Calculated properties

At the DFT-r2SCAN level, Lu4(Te4O10)(SO4)4 (P-1) shows an elastic constant (C45) of -0.8 GPa, an elastic constant (C46) of -0.8 GPa and an elastic constant (C56) of -0.1 GPa. At the DFT-r2SCAN level, Ag1 Ga2 (No. 164) shows an elastic constant (C11) of 92.1 GPa, an elastic constant (C12) of 66.9 GPa, an elastic constant (C13) of 59.8 GPa, an elastic constant (C33) of 167 GPa, an elastic constant (C44) of 38.9 GPa and an elastic constant (C14) of 0.7 GPa. At the r²SCAN+U level, Fe1 Mg2 O6 W1 (No. 14) shows an elastic constant (C46) of 5.0 GPa. At the DFT-r2SCAN level, Mg4PtGa3 (Pmm2) shows an elastic constant (C11) of 56.3 GPa, an elastic constant (C12) of 53.2 GPa, an elastic constant (C13) of 41.5 GPa, an elastic constant (C22) of 129 GPa, an elastic constant (C23) of 51.6 GPa and an elastic constant (C33) of 136 GPa. At the DFT-r2SCAN level, CaPt4Zn8 (I4/mmm) shows an elastic constant (C11) of 215 GPa, an elastic constant (C12) of 65.0 GPa, an elastic constant (C13) of 76.6 GPa, an elastic constant (C33) of 273 GPa, an elastic constant (C44) of 42.4 GPa and an elastic constant (C66) of 19.9 GPa. According to DFT-r2SCAN, CsIO4 (Pnma) has an elastic constant (C11) of 21.5 GPa, an elastic constant (C12) of 14.6 GPa, an elastic constant (C13) of 8.9 GPa, an elastic constant (C22) of 30.8 GPa, an elastic constant (C23) of 11.5 GPa and an elastic constant (C33) of 31.2 GPa. According to r²SCAN+rVV10, C4H6N4O (No. 14) has an elastic constant (C44) of 9.2 GPa, an elastic constant (C55) of 11.2 GPa, an elastic constant (C66) of 13.3 GPa, an elastic constant (C15) of 3.6 GPa, an elastic constant (C25) of -1.3 GPa and an elastic constant (C35) of 11.6 GPa. At the r²SCAN+rVV10 and r²SCAN level, CuGa4AlTe8 (P-42m) shows an elastic constant (C11) of 59.0 GPa, an elastic constant (C12) of 32.8 GPa, an elastic constant (C13) of 27.6 GPa, an elastic constant (C33) of 57.9 GPa, an elastic constant (C44) of 29.2 GPa and an elastic constant (C66) of 34.8 GPa. At the DFT-r2SCAN level, Ir2 Nd5 (No. 15) shows an elastic constant (C44) of 29.9 GPa, an elastic constant (C55) of 23.7 GPa, an elastic constant (C66) of 9.5 GPa, an elastic constant (C15) of 2.0 GPa, an elastic constant (C25) of -3.5 GPa and an elastic constant (C35) of -1.4 GPa. At the DFT-r2SCAN level, Cu3SbSe4 (Pmn21) shows an elastic constant (C11) of 98.0 GPa, an elastic constant (C12) of 51.8 GPa, an elastic constant (C13) of 40.9 GPa, an elastic constant (C22) of 98.2 GPa, an elastic constant (C23) of 39.4 GPa and an elastic constant (C33) of 121 GPa. At the DFT-r2SCAN level, Sb4 Ta1 V4 (No. 87) shows an elastic constant (C11) of 99.9 GPa, an elastic constant (C12) of 53.5 GPa, an elastic constant (C13) of 18.9 GPa, an elastic constant (C33) of 107 GPa, an elastic constant (C44) of 58.5 GPa and an elastic constant (C66) of 71.6 GPa. According to DFT-r2SCAN, EuCu4Al8 (I4/mmm) has an elastic constant (C11) of 206 GPa, an elastic constant (C12) of 63.2 GPa, an elastic constant (C13) of 53.0 GPa, an elastic constant (C33) of 210 GPa, an elastic constant (C44) of 72.7 GPa and an elastic constant (C66) of 78.5 GPa. At the DFT-r2SCAN level, La2GaSi3 (Imm2) shows an elastic constant (C44) of 51.5 GPa, an elastic constant (C55) of 60.1 GPa and an elastic constant (C66) of 57.8 GPa. According to r²SCAN+rVV10, C9H11NOS (No. 2) has an elastic constant (C11) of 15.2 GPa, an elastic constant (C12) of 9.7 GPa, an elastic constant (C13) of 9.3 GPa, an elastic constant (C22) of 13.3 GPa, an elastic constant (C23) of 5.5 GPa and an elastic constant (C33) of 29.8 GPa. According to r²SCAN+rVV10, Ge1 P1 Rb3 Se7 (No. 2) has an elastic constant (C44) of 11.2 GPa, an elastic constant (C55) of 8.5 GPa, an elastic constant (C66) of 6.6 GPa, an elastic constant (C14) of 0.2 GPa, an elastic constant (C15) of 0.0 GPa and an elastic constant (C16) of 0.6 GPa. At the DFT-r2SCAN level, In1 Pt4 Tb1 (No. 216) shows an elastic constant (C11) of 234 GPa, an elastic constant (C12) of 152 GPa and an elastic constant (C44) of 76.8 GPa. At the DFT-r2SCAN level, NiPdZn2 (P4/mmm) shows an elastic constant (C11) of 234 GPa, an elastic constant (C12) of 111 GPa, an elastic constant (C13) of 148 GPa, an elastic constant (C33) of 195 GPa, an elastic constant (C44) of 102 GPa and an elastic constant (C66) of 75.1 GPa. According to DFT-r2SCAN, Ge1 Mo1 Si1 (No. 129) has an elastic constant (C11) of 331 GPa, an elastic constant (C12) of 115 GPa, an elastic constant (C13) of 90.4 GPa, an elastic constant (C33) of 418 GPa, an elastic constant (C44) of 143 GPa and an elastic constant (C66) of 166 GPa. According to r²SCAN+rVV10, barium tetrachloroaluminate (No. 13) has an elastic constant (C46) of 0.7 GPa. At the DFT-r2SCAN level, Fe2 Te4 V1 (No. 12) shows an elastic constant (C44) of 28.4 GPa, an elastic constant (C55) of 14.1 GPa, an elastic constant (C66) of 10.7 GPa, an elastic constant (C15) of 4.4 GPa, an elastic constant (C25) of 10.3 GPa and an elastic constant (C35) of 17.2 GPa. According to DFT-r2SCAN, In3 N1 O3 (No. 166) has an elastic constant (C11) of 250 GPa, an elastic constant (C12) of 120 GPa, an elastic constant (C13) of 110 GPa, an elastic constant (C33) of 271 GPa, an elastic constant (C44) of 54.0 GPa and an elastic constant (C14) of 19.0 GPa. According to DFT-r2SCAN, Ag1 La4 N1 (No. 59) (remark: elastically unstable) has an elastic constant (C11) of 57.7 GPa, an elastic constant (C12) of 22.4 GPa, an elastic constant (C13) of 31.2 GPa, an elastic constant (C22) of 61.4 GPa, an elastic constant (C23) of 35.5 GPa and an elastic constant (C33) of 55.6 GPa. At the r²SCAN+U level, Mn1 O6 Pt3 (No. 65) shows an elastic constant (C11) of 360 GPa, an elastic constant (C12) of 170 GPa, an elastic constant (C13) of 132 GPa, an elastic constant (C22) of 356 GPa, an elastic constant (C23) of 152 GPa and an elastic constant (C33) of 333 GPa. According to DFT-r2SCAN, La3 Ru1 (No. 62) has an elastic constant (C11) of 67.8 GPa, an elastic constant (C12) of 26.8 GPa, an elastic constant (C13) of 27.0 GPa, an elastic constant (C22) of 54.3 GPa, an elastic constant (C23) of 29.2 GPa and an elastic constant (C33) of 52.1 GPa. At the r²SCAN+rVV10 and r²SCAN level, Al1 Cd1 S1 Sb1 (No. 160) shows an elastic constant (C11) of 96.3 GPa, an elastic constant (C12) of 39.1 GPa, an elastic constant (C13) of 35.3 GPa, an elastic constant (C33) of 107 GPa, an elastic constant (C44) of 20.0 GPa and an elastic constant (C14) of -8.4 GPa. At the r²SCAN+rVV10 level, C8H8OS2 (No. 4) shows an elastic constant (C44) of 8.3 GPa, an elastic constant (C55) of 6.1 GPa, an elastic constant (C66) of 7.2 GPa, an elastic constant (C15) of -1.7 GPa, an elastic constant (C25) of 0.4 GPa and an elastic constant (C35) of -0.4 GPa. According to DFT-r2SCAN, As1 Sc3 Te2 (No. 12) has an elastic constant (C44) of 55.5 GPa, an elastic constant (C55) of 55.1 GPa, an elastic constant (C66) of 44.9 GPa, an elastic constant (C15) of -15.3 GPa, an elastic constant (C25) of 16.2 GPa and an elastic constant (C35) of 0.9 GPa. According to r²SCAN+rVV10, C12H28N6NiS2 (P-1) has an elastic constant (C11) of 18.2 GPa, an elastic constant (C12) of 10.6 GPa, an elastic constant (C13) of 7.2 GPa, an elastic constant (C22) of 24.7 GPa, an elastic constant (C23) of 6.6 GPa and an elastic constant (C33) of 21.1 GPa. At the DFT-r2SCAN level, Pr3 Tl5 (No. 63) shows an elastic constant (C11) of 87.7 GPa, an elastic constant (C12) of 43.4 GPa, an elastic constant (C13) of 43.4 GPa, an elastic constant (C22) of 90.6 GPa, an elastic constant (C23) of 32.9 GPa and an elastic constant (C33) of 91.6 GPa. At the r²SCAN+rVV10 level, La6BiP2Se3 (C2/m) shows an elastic constant (C44) of 72.1 GPa, an elastic constant (C55) of 32.5 GPa, an elastic constant (C66) of 28.1 GPa, an elastic constant (C15) of 20.6 GPa, an elastic constant (C25) of -10.5 GPa and an elastic constant (C35) of -7.3 GPa. At the DFT-r2SCAN level, Hf1 Ru1 Sc4 (No. 123) shows an elastic constant (C11) of 163 GPa, an elastic constant (C12) of 33.7 GPa, an elastic constant (C13) of 51.3 GPa, an elastic constant (C33) of 98.7 GPa, an elastic constant (C44) of 42.4 GPa and an elastic constant (C66) of 20.4 GPa. According to r²SCAN+rVV10, Ba1 Cu1 Se2 Te1 Y1 (No. 63) (remark: elastically unstable) has an elastic constant (C11) of 107 GPa, an elastic constant (C12) of 31.8 GPa, an elastic constant (C13) of 14.7 GPa, an elastic constant (C22) of 59.1 GPa, an elastic constant (C23) of 23.0 GPa and an elastic constant (C33) of 86.2 GPa.